Computed values

r²SCAN+rVV10 predicts that monoclinic Y2CdCl8 in C2/m, #12 has a hole mass (along b) of 1.7 m_e, a hole mass (at 16° from [101]) of 2.3 m_e and a hole mass (at 32° from c) of 12 m_e. r²SCAN+rVV10 gives Cs2RbOCl in Cmcm a hole mass (along c) of 2.7 m_e, a hole mass (along a) of 5.5 m_e and a hole mass (along b) of 46 m_e. r²SCAN+U predicts that monoclinic K2Ni(CO3)(PO4) in P21/m, #11 has a hole mass (along b) of 5.9 m_e and a hole mass (along a) of 23 m_e. r²SCAN gives tetragonal RaGdCuO2(BO3) in P4bm, #100 a hole mass (in the ab plane) of 0.38 m_e.